Calculated properties

Q: What does r2SCAN meta-GGA give for orthorhombic Al2CSiSr [Cmcm]?
A: The magnetic moment is 0.00 μB per formula unit.

Q: What does DFT (PBE) give for monoclinic AgCuNiPd [Cm]?
A: The magnetic moment is 0.42 μB per formula unit.

Q: What does r2SCAN meta-GGA give for NaNiTl2F6 [I4/mmm] (remark: another spin order may be lower)?
A: The magnetic moment is 1.00 μB per formula unit.

Q: What does r2SCAN meta-GGA give for hexagonal Al5Ba [P6/mmm]?
A: The magnetic moment is 0.00 μB per formula unit.

Task: estimate the r2SCAN meta-GGA result for Li5CrFe4O10 [R-3m] (remark: another spin order may be lower).
Answer: magnetic moment 3.0 μB per formula unit

Task: estimate the r2SCAN meta-GGA result for tetragonal CaMn4Si4Zr [P4/mmm].
Answer: magnetic moment 0.00 μB per formula unit

Task: estimate the r2SCAN meta-GGA result for hexagonal CsPZn [P63/mmc].
Answer: magnetic moment 0.00 μB per formula unit

Task: estimate the DFT (PBEsol) result for Fe2Co2PdNi3 [Pmm2] (remark: another spin order may be lower).
Answer: magnetic moment 11.07 μB per formula unit